Simulation summary

## CmRhIr (Imma)
r²SCAN results
bulk resistivity times mean free path along the axis where the product is largest: 21.6 ×10⁻¹⁶ Ω m²
spin polarization P of the electric current: -32 %

## tin-germanium-silicon-tellurium glass (12 at.% Sn, 29 at.% Ge, 9 at.% Si and 50 at.% Te)
r²SCAN+rVV10 results
remark: a learned potential made the glass
isochoric specific heat capacity from harmonic phonons at 100 K: 0.186 kJ/(kg K)
isochoric specific heat capacity from harmonic phonons at 150 K: 0.212 kJ/(kg K)
isochoric specific heat capacity from harmonic phonons at 200 K: 0.224 kJ/(kg K)
isochoric specific heat capacity from harmonic phonons at 250 K: 0.231 kJ/(kg K)
isochoric specific heat capacity from harmonic phonons at 300 K: 0.235 kJ/(kg K)
isochoric specific heat capacity from harmonic phonons at 400 K: 0.239 kJ/(kg K)

## CsI6NaNp (P-31c)
r²SCAN+U results
size of the Na NMR quadrupolar coupling CQ: 0.162 MHz
max. NQR freq. (Na): 0.081 MHz
principal component of the electric field gradient at the iodine site: 18.3 ×10²¹ V/m²
ηQ(I): 0.42
size of the I NMR quadrupolar coupling CQ: 304 MHz
max. NQR freq. (I): 88.5 MHz

## AuPdTi (I4mm), (110) biaxial strain, ε∥ = -1.5%, ε⊥ = 0
r²SCAN results
calculated Eg: 0.00 eV

## ordered Hg0.75Zn0.25Se0.25S0.25Te0.5 (P3m1), superlattice with 1/1 periodicity
Stillinger-Weber (force field) results
bulk modulus B: 52 GPa

## Ni2PdPtTe8 (C2/m)
LDA results
calculated Eg: 0.00 eV

## ordered Hg0.4Zn0.6Se0.8Te0.2 (R3m), (0001) biaxial strain, ε∥ = +1%, ε⊥ = 0
Stillinger-Weber (force field) results
remark: without LO-TO splitting
highest Γ-point phonon frequency: 310 cm-1

## CoCuSn3 (P63mc)
LDA results
calculated Eg: 0.00 eV

## Au3Ce3Sb4 (I-43d)
r²SCAN+rVV10 results
electron effective mass m*: 0.49 m_e

## HfO2 (Pca21), interstitial K
HSE results
remark: further charges may be stable
300 K emission peak width (FWHM) for capture of a VBM hole by the 0 charge state: 0.72 eV

## Ni8PtGe2 (Immm)
r²SCAN results
Bader partial charge averaged over Ni sites: 0.05 e
Bader partial charge averaged over Pt sites: -0.67 e
Bader partial charge averaged over Ge sites: 0.15 e

## NaMg(SO4)F·2H2O (P21/m), valence-band holes
HSE06 + spin-orbit coupling results
remark: The holes are so heavy that they may hop rather than move in bands, which the calculation assumes
thermoelectric power at 300 K and a carrier density of 1e+18 cm⁻³: 746 uV/K
thermoelectric power at 300 K and a carrier density of 1e+19 cm⁻³: 547 uV/K
thermoelectric power at 300 K and a carrier density of 1e+20 cm⁻³: 350 uV/K
thermoelectric power at 300 K and a carrier density of 1e+21 cm⁻³: 158 uV/K

## VMn2Ga5 (I4/mmm)
r²SCAN results
magnetization M: 0.55 μB/atom

## As2BaOSc2 (P4/mmm)
r²SCAN results
bulk modulus B: 66 GPa

## CuO8S2Zn (C2/m), +2.25% (001) biaxial strain
HISS results
magnetization M: 0.08 μB/atom

## Co2Sc2Si (100) surface (C2/c), 12.7 Å thick layer
TASK results
D(E) averaged from about 0.2 eV below to about 0.2 eV above EF: 0.807 states/eV per atom

## Pb7S6Se2Sn (C2/m), -0.5% (100) biaxial strain
GW (G0W0@r²SCAN) results
calculated Eg: 0.43 eV

## TaRhCu (Ama2)
r²SCAN results
principal component of the electric field gradient at the tantalum site: 4.87 ×10²¹ V/m²
ηQ(Ta): 0.41
size of the Ta NMR quadrupolar coupling CQ: 373 MHz
max. NQR freq. (Ta): 78.6 MHz
principal component of the electric field gradient at the rhodium site: -7.04 ×10²¹ V/m²
ηQ(Rh): 0.47

## GaSb3SeTe5 (Pm)
rVV10 results
lowest zone-center optical phonon frequency (negative if imaginary): 21.34 cm-1

## AgI6KTe (P312)
r²SCAN+rVV10 results
principal component of the electric field gradient at the potassium site: -0.32 ×10²¹ V/m²
ηQ(K): 0.00
size of the K NMR quadrupolar coupling CQ: 0.467 MHz
max. NQR freq. (K): 0.234 MHz
principal component of the electric field gradient at the silver site: 0.27 ×10²¹ V/m²
ηQ(Ag): 0.00

## GeMg2Rh5Si2 (P4/mbm)
r²SCAN results
principal component of the electric field gradient at the magnesium site: 1.11 ×10²¹ V/m²
ηQ(Mg): 0.60
size of the Mg NMR quadrupolar coupling CQ: 5.33 MHz
max. NQR freq. (Mg): 1.51 MHz
principal component of the electric field gradient at the germanium site: 3.03 ×10²¹ V/m²
ηQ(Ge): 0.00

## CoO6Sr2W (C2/m)
r²SCAN+U results
conduction-band effective mass along b: 0.98 m_e
electron effective mass along the a axis: 1.9 m_e

## B6RhSc2 (Pbam)
r²SCAN results
bulk resistivity times mean free path along the axis where the product is largest: 27.1 ×10⁻¹⁶ Ω m²

## Al3Co2Ir (P4/mmm)
r²SCAN results
remark: metallic, and in good metals electrons carry most of the heat
B/G: 1.52
speed of longitudinal sound waves: 6.56 km s⁻¹
S-wave velocity VS: 3.88 km s⁻¹
mean sound velocity vm: 4.30 km s⁻¹
Debye temperature θD: 557 K
amorphous limit of the lattice thermal conductivity: 1.5 W/(m·K)